Calculated properties

At the r2SCAN+rVV10 level, Ca₃GeSe₂S₂ [Cm, no. 8] shows a shear modulus of elasticity of 31 GPa and a Young's modulus E of 77 GPa.

At the r2SCAN+rVV10 level, TlICl [I4/mmm, no. 139] shows a cohesive energy per atom of 2.50 eV atom⁻¹, a crystal density of 5.69 g/cm^3 and an E_form (SOC) of -0.735 eV atom⁻¹.

According to r2SCAN with HSE06 band edges, Mg_La in LaPdSbO₆ [P312, no. 149] (remark: further charges may be stable) has a number of singly occupied orbitals in the 0 charge state of 1 and a number of singly occupied orbitals in the -1 charge state of 0.00.

According to DFT-PBEsol, FeRh₂Ga₃ [P4/mmm, no. 123] has a formation enthalpy of -0.5 eV atom⁻¹.